DFT results

* RuCo8 (I4/mmm): PBEsol+DMFT maximum long-time d-shell magnetic moment in the paramagnetic phase 0.697 Bohr magnetons, instantaneous d-shell moment (maximum over sites) 1.621 Bohr magnetons, quasiparticle mass enhancement factor m*/mb 2.127